Computed values

MnCoPtNi [Pmmm] | PBEsol | unit cell volume (Z = 1) 47.71 Å³ | volume per atom 11.93 Å³
PbGeSi₂O₈ [C2] | PBEsol | unit cell volume (24 atoms) 364.0 Å³ | volume per atom 15.17 Å³
Sc2HfFe [Pnma] | r²SCAN | conventional cell volume (16 atoms) 323.2 Å³ | volume per atom 20.20 Å³
Sc₃Al₂N₅ [C2/m] | PBEsol | unit cell volume (20 atoms) 202.2 Å³ | volume per atom 10.11 Å³